First-principles data

Crystal; Symmetry; Case; Theory; Remark; Result
AuKRbP; Amm2; -; evGW@r2SCAN; -; "calculated widest gap in the density of states around E_F 1.729 eV; calculated HOMO-LUMO gap 1.729 eV"
Tl4SeS2; Cmcm; -; r2SCAN+rVV10; -; Fermi-level density of states 0.023 per eV per atom
V3Rh2Pt3; Immm; -; DFT (r2SCAN); -; V/N 14.2 Å3/atom
Nb4AlTe8; R3m; -; r2SCAN+rVV10; -; magnetization 0.033 T
Cu3AsTe4; I-42m; -; r2SCAN+rVV10; -; "distance between the nearest copper and tellurium atoms 2.52 angstrom; distance between the nearest arsenic and tellurium atoms 2.68 angstrom"
Ti5ScN6; C2/m; -; GFN1-xTB (tight binding); -; min. optical phonon freq. at Γ (imag. as negative) 134.6 cm-1
NbRb2CsSe3Te; Cm; +1% uniaxial strain along [010]; HISS; -; min. optical phonon freq. at Γ (imag. as negative) 27.68 cm-1
Ta2VW3; P4/mmm; (110) surface, 8.9 Å film; hybrid DFT (HSE06); doubtful: it includes the strain energy of another functional's geometry; γ_surf 3.15 J/m^2